Computed values

Calculations on the Ni-Cu-In compound Ni$_3$CuIn$_2$ in P$\bar{6}$m2, hexagonal with DFT (PBEsol) yield a lowest q = 0 optical phonon frequency ν$_{opt}$ (minus sign if imaginary) of 47.04 cm^-1, a ρ$_{ph}$(300 K) in the ab plane of 17.17 micro-ohm cm, a c-axis electron-phonon resistivity at 300 K of 7.373 micro-ohm cm, an electron-phonon coupling strength λ of 0.185 and an electron mean free path λ (300 K) of 12.85 nm.
With PET-OMAD-S (machine-learned potential), we obtain for the scandium yttrium aluminum nitride ScY$_2$AlN$_4$ in Cmmm, orthorhombic a lowest q = 0 optical phonon frequency ν$_{opt}$ (minus sign if imaginary) of -211.5 cm^-1.